DFT results

tetragonal Au2S4Sr (space group No. 88) was studied in DFT (LDA), where its volume of the conventional unit cell equals 596.4 Å³, its number of atoms in the cell equals 28 and its volume per atom equals 21.30 Å³. trigonal AgCuInPd (space group No. 156) was studied in PET-OMat-S (machine-learned potential), where its volume of the conventional unit cell (4 atoms) equals 69.00 Å³ and its volume per atom equals 17.25 Å³. rhombohedral Bi2C2Sc2Zr (space group No. 166) was studied in r2SCAN+D4, where its volume of the conventional unit cell (hexagonal axes, 21 atoms) equals 419.8 Å³. Within DFT (r2SCAN), tetragonal GaNbY (space group No. 129) is found to have a volume of the conventional unit cell (6 atoms) of 131.2 Å³. Within DFT (r2SCAN), trigonal As2BaO6 (space group No. 162) is found to have a volume of the conventional unit cell of 122.0 Å³ and a number of atoms in the cell of 9. Within DFT (r2SCAN), rhombohedral BiNaO6Sc2 (space group No. 146) is found to have a volume of the conventional unit cell (hexagonal axes) of 382.1 Å³ and a number of formula units Z of 3. Within DFT (r2SCAN), cubic Co5Si4Ti4 (space group No. 215) is found to have a volume of the conventional unit cell of 173.2 Å³ and a number of formula units Z of 1. Within DFT (PBEsol), monoclinic PdSi2Ti (space group No. 11) is found to have a volume of the conventional unit cell of 117.5 Å³ and a number of formula units Z of 2. Within RPBE, CuPt-ordered GaP0.5As0.5 is found to have a volume of the conventional unit cell (hexagonal axes, 12 atoms) of 278.3 Å³ and a volume per atom of 23.20 Å³. LaPtCuIn2 (space group P4/nmm) was studied in DFT (r2SCAN), where its volume of the conventional unit cell equals 222.5 Å³, its number of atoms in the cell equals 10 and its volume per atom equals 22.25 Å³. tetragonal CZTSe (space group No. 121) was studied in DFT (r2SCAN), where its volume of the conventional unit cell equals 370.1 Å³ and its number of atoms in the cell equals 16. Within r2SCAN+rVV10, orthorhombic CdMg2Se2Te (space group No. 36) is found to have a volume of the conventional unit cell (24 atoms) of 691.9 Å³ and a volume per atom of 28.83 Å³. triclinic Cs2O7SrTa2 (space group No. 2) was studied in DFT (r2SCAN), where its volume of the conventional unit cell equals 526.3 Å³, its number of formula units Z equals 2 and its volume per atom equals 21.93 Å³. Within GAM, orthorhombic Hg2SSn2Te3 (space group No. 47) is found to have a volume of the conventional unit cell of 257.1 Å³, a number of formula units Z of 1 and a volume per atom of 32.13 Å³. tetragonal Ru3Si2W (space group No. 123) was studied in DFT (r2SCAN), where its volume of the conventional unit cell (6 atoms) equals 78.81 Å³. HfSnS4 (space group P2/m) was studied in r2SCAN+D3(BJ), where its volume of the conventional unit cell equals 136.6 Å³, its number of atoms in the cell equals 6 and its volume per atom equals 22.77 Å³.